DFT results

At the r2SCAN+U level, CuVF3 (space group P4mm) shows a mean atomic volume of 14.0 Å³ per atom.
According to r²SCAN, rhombohedral SrGeF (space group R-3m) has a ΔEf of -2.37 eV/atom.
According to r2SCAN+rVV10, Ta2Sn2S7Se (space group P3m1) (+4.5% shear strain between [11-20] and [1-100]) has a DOS within ~0.4 eV of EF of 0.299 states/eV per atom, a total energy per atom referenced to zero strain of 7.514 meV per atom and a σ_shear of 2.532 GPa.
According to HSE, triclinic C14H15ClN4O (space group P-1) has a calculated Eg (direct) of 4.07 eV and a calculated fundamental gap including spin–orbit effects of 4.05 eV.
According to r²SCAN, monoclinic Ac2MgRhO6 (space group P21/c) has an occupation n_2p per O atom of 4.9 and an occupied O 2p band centre relative to EF of -3.21 eV.
According to r2SCAN+D3(BJ), monoclinic TiPtTe4 (space group P2/m) has a DOS within ~0.2 eV of EF of 0.511 states/eV per atom.
According to r2SCAN+SOC, conduction-band electrons in trigonal CsCu3O2 (space group P-3m1) has a Seebeck coefficient at room temperature and a carrier concentration of 1e+18 cm⁻³ of -570 μV K⁻¹, a Seebeck coefficient at room temperature and a carrier concentration of 1e+19 cm⁻³ of -372 μV K⁻¹, a Seebeck coefficient at room temperature and a carrier concentration of 1e+20 cm⁻³ of -186 μV K⁻¹ and a Seebeck coefficient at room temperature and a carrier concentration of 1e+21 cm⁻³ of -71 μV K⁻¹.
According to r²SCAN, cubic Y12Ni6In (space group Im-3) has a modulus of rigidity of 30 GPa and a Young's modulus (Y) of 76 GPa.